Simulation summary

According to r2SCAN, Cs2CdV2O6Cl2 (Cm) has a distance to the next valence band of 0.10 eV.

According to r2SCAN, K4RaH6 (Cmcm) has a distance to the next valence band of 0.00 eV.

According to r2SCAN, CsRbGa2As2O7 (Imm2) has a distance to the next valence band of 0.39 eV.

According to r2SCAN, LaAsS3 (P21/m) has a distance to the next valence band of 0.09 eV.

At the r2SCAN level, Na3BiHg2O6 (C2/m) shows a distance to the next valence band of 0.19 eV.

At the r2SCAN level, FrK2Ho(PO4)2 (P-3m1) shows a distance to the next valence band of 0.00 eV.

At the r2SCAN level, monoclinic fergusonite-type HoNbO4 shows a distance to the next valence band of 0.09 eV.

At the r2SCAN level, LiTlGeF6 (P312) shows a distance to the next valence band of 1.61 eV.

According to r2SCAN+rVV10, C17H11N3O3 (P2_1) has a distance to the next valence band of 0.00 eV.

According to r2SCAN, KCuF6 (C2/m) has a distance to the next valence band of 0.10 eV.

According to r2SCAN+rVV10, Cs2NaInBr4 (P2/m) has a distance to the next valence band of 1.61 eV.

According to r2SCAN, half-Heusler TbNiSb has a distance to the next valence band of 0.00 eV.

At the r2SCAN+rVV10 level, C8H12I2N4Se2 (P-1) shows a distance to the next valence band of 0.04 eV.

At the r2SCAN level, Sr5ZrTi4O15 (P4/mmm) shows a distance to the next valence band of 0.00 eV.

At the r2SCAN level, CsNa2SbO4 (I-42m) shows a distance to the next valence band of 0.00 eV.

At the r2SCAN+rVV10 level, KInGa2I4 (P2/m) shows a distance to the next valence band of 1.46 eV.

According to r2SCAN, Ba2LaNbO6 (Pn-3) has a distance to the next valence band of 0.00 eV.

At the r2SCAN+rVV10 level, C11H11N3S2 (P-1) shows a distance to the next valence band of 0.01 eV.

According to r2SCAN+rVV10, C12H24CdCl6N4O2 (P-1) has a distance to the next valence band of 0.06 eV.

According to r2SCAN+rVV10, RbH2I (Pmmn) has a distance to the next valence band of 0.00 eV.

At the r2SCAN+rVV10 level, Li2SrPbSb2 (P-3m1) shows a distance to the next valence band of 0.03 eV.

According to r2SCAN, La6MgGe2S14 (P3) has a distance to the next valence band of 0.05 eV.

According to r2SCAN, YScO3 (Ibca) has a distance to the next valence band of 0.00 eV.

At the r2SCAN level, SrCr2O7 (P4_2/nmc) shows a distance to the next valence band of 0.00 eV.

At the r2SCAN+rVV10 level, BaAl2S4 (Cccm) shows a distance to the next valence band of 0.00 eV.

According to r2SCAN+rVV10, CsAgS (Cmcm) has a distance to the next valence band of 0.59 eV.

At the r2SCAN+rVV10 level, BaGa2Te4 (P4/nbm) shows a distance to the next valence band of 0.00 eV.

At the r2SCAN+rVV10 level, Cs2KAg3As2 (R-3m) shows a distance to the next valence band of 0.07 eV.

According to r2SCAN+rVV10, CH2ClI (Pna2_1) has a distance to the next valence band of 0.00 eV.

According to r2SCAN+rVV10, CsTb5S8 (C2/m) has a distance to the next valence band of 0.00 eV.

According to r2SCAN+rVV10, C3H4N4 (P-1) has a distance to the next valence band of 0.19 eV.

At the r2SCAN level, Ag2GeTeO6 (P-31c) shows a distance to the next valence band of 0.00 eV.